Q: What does PBEsol+DMFT at 600 K with a fixed double counting give for VSi2N4 in P6_3/mmc, no. 194 (double counting: fixed, bands: pbesol, kelvin: 600)?
A: The smaller of the magnetic-ion shares of the valence and conduction band edge states in DMFT, taken as 0 when no gap exists or a wide band sets it is 0.00 %.